{"formula": "Mo2Tc", "sg": "P-3m1", "xc": "r2SCAN+rVV10", "cell volume V (Z = 1) [Å³]": 45.30}
{"formula": "K2TlIn9Ga6O24", "sg": "C2/m", "xc": "DFT-r2SCAN", "unit cell volume [Å³]": 1047, "number of formula units Z": 2}
{"formula": "SnLa4SbTe2", "sg": "P2/m, #10", "xc": "MACE-MPA-0 (machine-learned potential)", "unit-cell volume (Z = 1) [Å³]": 281.0}
{"formula": "LaPdIn", "sg": "P-62m", "xc": "DFT-r2SCAN", "unit cell volume [Å³]": 217.9, "number of formula units Z": 3, "volume per atom [Å³]": 24.21}